HSE06 with spin-orbit coupling predicts that 4H-SnS2 (P63mc) has a conduction-band-edge spin splitting calculated with HSE06 of 0.000 meV and a linear spin-splitting coefficient at the conduction band minimum (HSE06) of 0.02 eV Å.